DFT results

Q: What does HSE06+D3 give for stannous fluoride [C2/c]?
A: The cell volume V is 208.9 Å³ and the number of formula units Z is 4.

Task: estimate the r²SCAN result for YAgSeS [R-3m].
Answer: cell volume V (hexagonal axes, 24 atoms) 560.2 Å³ and volume per atom 23.34 Å³

Task: estimate the r2SCAN+rVV10+SOC result for Zr4ZnInN2 [P-6m2].
Answer: cell volume V (8 atoms) 133.7 Å³ and volume per atom 16.72 Å³

Task: estimate the r²SCAN result for ThB2O5 [C2/c].
Answer: cell volume V 813.4 Å³ and number of atoms in the cell 64

Q: What does r²SCAN give for La2Rh4AsP3 [P-4m2]?
A: The cell volume V (10 atoms) is 173.7 Å³.

Q: What does PBE+D4 give for defect chalcopyrite zinc indium selenide?
A: The cell volume V is 376.0 Å³, the number of formula units Z is 2 and the volume per atom is 26.86 Å³.

Q: What does r²SCAN give for barium aluminum niobate [P4/mmm]?
A: The cell volume V (Z = 1) is 128.6 Å³.

Task: estimate the r2SCAN+U+rVV10 result for SnVF4 [P21/c].
Answer: cell volume V (Z = 12) 1034 Å³ and volume per atom 14.36 Å³

Task: estimate the revPBE result for Ge3Si3N8 [R-3m].
Answer: cell volume V (hexagonal axes) 396.0 Å³ and number of formula units Z 3

Task: estimate the PET-OMat-S (machine-learned potential) result for Sr2MnCoO6 [P4/mmm].
Answer: cell volume V (Z = 1) 116.3 Å³ and volume per atom 11.63 Å³

Task: estimate the GGA-PBEsol result for LiZnH3 [R-3c].
Answer: cell volume V (hexagonal axes, 30 atoms) 274.7 Å³ and volume per atom 9.157 Å³

Q: What does HSE06 give for Ti4Fe2As3 [Amm2] (remark: doubtful)?
A: The cell volume V is 266.0 Å³ and the number of atoms in the cell is 18.